Calculated properties

BiZnF5 [P21/c] / DFT (r2SCAN) / electron DOS mass m<sub>de</sub> 0.76 m0 / N<sub>C</sub> (300 K) 1.7e+19 cm⁻³ / gap to the next-higher conduction band 0.91 eV / effective mass of holes 4.3 m0 / hole density-of-states effective mass 5.0 m0 / valence band effective density of states N<sub>v</sub> at 300 K 2.8e+20 cm⁻³
monoclinic C<sub>3</sub>H<sub>5</sub>N<sub>9</sub>O<sub>3</sub> [P2<sub>1</sub>, #4] / r2SCAN+rVV10 / compression modulus 21 GPa
AgCuZnSnTe4 [I-4] / r2SCAN+rVV10 / theoretical band gap 0.00 eV
tetragonal Ni<sub>2</sub>AuIn [P4/mmm, #123] / RPA@r2SCAN / heat of formation -0.11 eV per atom
orthorhombic CaSc<sub>2</sub>Si<sub>2</sub> [Pnma, #62], spin-paired calculation / DFT (r2SCAN) / theoretical density 2.72 g/cc / atomization energy per atom 4.44 eV per atom / electronic DOS g(E<sub>F</sub>) 0.401 per eV per atom
orthorhombic AgTlSe [Pnma, #62] / DFT (r2SCAN) / lowest zone-centre optic mode frequency (negative when imaginary) 22.51 cm-1
triclinic C<sub>10</sub>H<sub>2</sub>CuF<sub>12</sub>O<sub>4</sub> [P-1, #2] / DD-r2SCANH / theoretical band gap 6.02 eV
NiAs-type IrSb / r2SCAN+rVV10 / heat of formation -0.22 eV per atom
tetragonal lanthanum(III) telluride (La<sub>2</sub>Te<sub>3</sub>) [I-42d, #122] / r2SCAN+rVV10 / La 5d orbital occupancy per atom 1.9 / La 4f orbital occupancy per atom 0.2 / VBM-referenced center of mass of the occupied La 4f partial DOS -1.30 eV / Te 5s orbital occupancy per atom 1.7 / VBM-referenced center of mass of the occupied Te 5s partial DOS -10.43 eV / Te 5p orbital occupancy per atom 4.5
InSb<sub>2</sub>Te<sub>4</sub>, 2D form, bilayer, 180° twist, Te above subsurface Te / r2SCAN+D3(BJ) (remark: doubtful) / electronic density of states near the Fermi level (within about 0.2 eV) 0.474 states/eV per atom
rhombohedral Ba<sub>2</sub>BiTaO<sub>6</sub>, gallium substitutional on tantalum, 1 out of 4 / PET-OMat-S (machine-learned potential) / ΔE<sub>sub</sub> 6.53 eV
SmOs2B2 [Fddd] / DFT (r2SCAN) / closest Os–B contact distance 2.08 angstrom / closest Sm–B contact distance 2.82 angstrom
tetragonal Mg<sub>2</sub>GdAg [I4/mmm, #139], external pressure of 1.5 GPa / PBEsol+U+SOC / theoretical band gap 0.00 eV
Mo(110)/4H-SiC(0001) interface with B on the Si site, areal density 1.22 × 10¹⁴ cm⁻² / hybrid DFT (HSE06) (remark: a lone dopant may differ; an idealized interface; the same calculation in r2SCAN failed its lab check on Si and Ge) / E(X_Si, interior of 4H-SiC) − E(X, main interface site) 1.42 eV / ΔE for Si-site substitution in atomic layer 3 of 4H-SiC, relative to the main interface site 0.30 eV / substitutional site energy at Si in the 4H-SiC atomic layer nearest the interface, measured from the main interface site 0.00 eV
rhombohedral LiTlSr<sub>2</sub>Br<sub>6</sub> [R3, #146] / r2SCAN+SOC / magnitude of the valence-band spin splitting 31 meV / spin-orbit-induced spin splitting in the conduction band 15 meV / k-linear conduction-band spin-splitting coefficient 0.22 eV Å
tetragonal InSn<sub>2</sub>Cl<sub>5</sub>(001) slab [I4/mcm, #140] / r2SCAN+rVV10 / surface ionization potential (IP) 6.27 eV